Ti₆FeS₂ in P6̄2m | r²SCAN | magnetic transition temperature (MFA): 245 K | Curie–Weiss temperature: 245 K | width of the magnon spectrum: 187 meV
InCrO₄ in Cmcm | r2SCAN+U | magnetic transition temperature (MFA): 16 K | Curie–Weiss temperature: 9.9 K | width of the magnon spectrum: 16 meV | max. magnon speed: 2.0 km/s | minimum spin-wave velocity: 0.22 km/s
Sc₁₂HfAl₃ in P4/mmm | r²SCAN | magnetic transition temperature (MFA): 370 K | Curie–Weiss temperature: 285 K
MnAlF₅ in Cmcm | r2SCAN+U | magnetic transition temperature (MFA): 5.7 K | Curie–Weiss temperature: -5.9 K [observed: MnAlF5 (phase not stated): Curie-Weiss temperature = -6 K (magnetic susceptibility)]